r2SCANh predicts that orthorhombic Nb2BaO6 in Pmma has a total magnetic moment of 0.00 μB per formula unit.

DFT (r2SCAN) gives NbCu4Cd in F-43m a magnetic moment of 0.58 μB/formula unit.

r2SCAN+rVV10 predicts that monoclinic BaPTe3 in P2_1/c has a total magnetic moment of 0.00 μB per formula unit.

DFT (r2SCAN) predicts that hexagonal AgSrP in P-6m2 has a magnetic moment of 0.00 μB/formula unit.

vdW-DF-cx gives Ni2InF8 in C2/m (remark: not the ground state) a net magnetic moment of 3.12 μB per formula unit.

DFT (r2SCAN) gives monoclinic Pd5Ni5Fe2 in C2/m a total magnetic moment of 11.71 μB/formula unit.

r2SCAN+U gives orthorhombic TaNiSr4O8 in Cmmm (remark: the magnetic order is undecided) a net moment per formula unit of 1.00 μB.

DFT (r2SCAN) gives Hf3Sb in I-4 a total spin moment of 0.00 μB/formula unit.